Computed values

[r2SCAN+rVV10] Ni3Fe [R-3m, rhombohedral]: volume of the unit cell (hexagonal axes) = 129.2 Å³, number of atoms in the cell = 12
[CHGNet 0.3.0 (machine-learned potential)] La2NiP2 [I4/mmm, tetragonal]: conventional cell volume = 249.3 Å³, number of formula units Z = 2
[SevenNet-l3i5 (machine-learned potential)] Cs2PtAuH6 [Fm-3m, cubic]: unit cell volume (40 atoms) = 804.5 Å³
[PBEsol] CoNi2Cd [P4/mmm, tetragonal]: cell volume (Z = 1) = 49.99 Å³
[PBEsol] Li [Im-3m]: volume of the conventional unit cell = 40.17 Å³, number of atoms in the cell = 2
[PBEsol] HgPAs [R3m, rhombohedral]: unit cell volume (hexagonal axes) = 214.7 Å³, number of formula units Z = 3
[PBEsol] FePd3 [R-3m]: unit cell volume (hexagonal axes, Z = 3) = 168.1 Å³
[vdW-DF-cx] TiBr3Cl [P2]: unit cell volume = 281.1 Å³, number of formula units Z = 2
[PET-OMat-S (machine-learned potential)] tetragonal CaTiO3 [I4/mcm]: cell volume = 229.8 Å³, number of formula units Z = 4
[HSEsol] Pb2Mn2S3Te [Pm, monoclinic]: cell volume = 215.3 Å³, number of formula units Z = 1
[PBEsol] CdZn3S2Te2 [Cmm2]: unit cell volume = 395.8 Å³, number of formula units Z = 2
[EAM (force field)] MoAl5 [P6_322, hexagonal]: cell volume V = 204.5 Å³, number of formula units Z = 2